crystal, method, remark, calculated Eg including tail states [eV]
33.3Al2O3·48.5SiO2·18.2Sc2O3 glass, DFT-HSE06, a learned potential made the glass, 5.594